First-principles data

At the r2SCAN level, electron self-trapping in tetragonal cesium barium tantalum oxide (CsBa2Ta3O10) (P4/mmm) (remark: no self-trapped carrier was found) shows a polaron binding energy of 0.00 eV.

At the r2SCAN level, rhombohedral yttrium cobalt titanium nitride (Y2CoTi2N5) (R-3m) (remark: the magnetic order is undecided) shows a magnetic moment per atom of 0.20 μB per atom.

At the HSE06 level, a defect pair of a nitrogen dopant on an oxygen site and a nitrogen dopant on an oxygen site (N_O–N_O) in monoclinic indium gallium zinc oxide (P2/m) (an ordered alloy) (remark: N_O–N_O(+4) can rearrange into a lower defect; N_O–N_O(+4) may not be converged; N_O(+5) may not be converged) shows an Eb for EF at the VBM (positive = bound) of -1.33 eV.

At the r2SCAN+rVV10 level, the (110) face of tetragonal ordered Mg0.5Hg0.25Zn0.25Se (I-42m) (HgZnSe2-terminated, with Se beneath, from the bulk band edges) shows a surface electron affinity (EA) of 4.77 eV.

At the r2SCAN level, tetragonal intermetallic YPd3Au4 (I4/mmm) shows a D(EF) of 0.50 per eV per atom.

According to r2SCAN+SOC, rhombohedral AlIn4NSb4 (R3m) (remark: doubtful: it includes the strain energy of another functional's geometry) has an E_f of 0.09 eV atom⁻¹.

According to PBEsol, hexagonal BK3O3 (P6_3/m) has a lowest zone-center optical phonon frequency (negative if imaginary) of 62.91 cm-1, an average high-frequency dielectric constant of 2.090 and a polarization-averaged long-wavelength refractive index of 1.446.

According to r2SCAN+U, triclinic O11Si4V2 (P-1) (at 300 K) has a wavenumber below which modes carry 50% of the heat in a polycrystal with 100 nm grains of 75 cm-1 and a wavenumber below which modes carry 90% of the heat in a polycrystal with 100 nm grains of 279 cm-1.

At the SevenNet-l3i5 (machine-learned potential) level, tetragonal intermetallic W5Cu (P4/mmm) shows an E_f of 0.19 eV atom⁻¹.

At the PBEsol level, orthorhombic barium strontium magnesium phosphide (BaSrMgP2) (Cmc2_1) shows a lowest zone-center optical phonon frequency (negative if imaginary) of 65.33 cm-1.

At the PET-OMat-S (machine-learned potential) level, Ga2B4As3Sb3 (P3m1) (+2% biaxial strain in the (0001) plane) (remark: without LO-TO splitting) shows a highest optical phonon frequency at Γ of 629 cm-1.

At the rVV10 level, rock salt barium monotelluride shows an E_f of -1.82 eV atom⁻¹. When it is measured, the formation enthalpy is -269.6 kJ/mol.